Simulation summary

rhombohedral Mn$_3$C$_2$ (No. 167), (0001) slab, outermost layer C, subsurface 3 Mn by r2SCAN meta-GGA => μ$_{loc}$ (topmost Mn atoms) 2.45 μB
monoclinic GdAg$_3$P$_2$S$_8$ (No. 15) by r2SCAN meta-GGA => site-projected magnetic moment of Gd 6.98 μB
orthorhombic PbBi$_2$TeO$_8$ (No. 65) by r2SCAN meta-GGA => main component V$_{zz}$ of the EFG tensor at Te 5.40 ×10²¹ V/m², η of the EFG at Te 0.14
ilmenite-type ZnMnO$_3$ by r²SCAN+U => shortest Mn–O bond length 1.90 Å, shortest Zn–O bond length 1.98 Å
beta-BaP$_2$O$_6$, (011) slab, outermost layer BaO, subsurface PO$_2$ by r2SCAN meta-GGA => energy of occupied surface states above the valence band maximum 0.65 eV, depth of empty surface states below the conduction band minimum 1.35 eV, isotropic part of the surface stress tensor (positive for tension) -0.2 N/m
O$_{0.6}$Ga$_{0.4}$ glass, Ca on the Ga site (Ca$_{Ga}$), arithmetic mean over sites by r2SCAN meta-GGA (remark: the same calculation in HSE06 failed its lab check; a learned potential made the glass) => (−/0) charge transition level above the VBM 0.36 eV
orthorhombic Cs$_2$O$_2$ (No. 71), F on the O site (F$_{O}$) by r²SCAN+rVV10 with HSE06 band edges (remark: further charges may be stable) => PL FWHM (300 K, electron capture, initial charge 0) 0.52 eV
monoclinic AgPd$_2$Te$_6$ (No. 12) by r²SCAN+rVV10 => Fermi-level density of states g(E$_F$) in the presence of SOC 0.45 per eV per atom